HSE06 gives K3LaNd2Te6 (space group #12) (remark: 4f levels left out) a calculated Eg (direct) of 2.48 eV, a calculated electronic band gap Eg with SOC included of 1.70 eV and a calculated minimum vertical band gap in the presence of SOC of 2.36 eV.
r2SCAN+rVV10 predicts that the PdTe(10-10)/BaZrO3(110) interface has a minimum interfacial distance of 3.23 Å and an interface dipole barrier of -0.459 eV.
r2SCAN+rVV10 predicts that Fm-3m CdF2(110) on I41/amd TiO2(101) has a work of separation of 1.21 J m-2, a minimum interfacial distance of 2.02 Å and an interface dipole barrier of -1.42 eV.
LDA gives TaCu3 (space group #59) (remark: doubtful: it includes the strain energy of another functional's geometry) a formation energy from the elements of 0.09 eV/atom.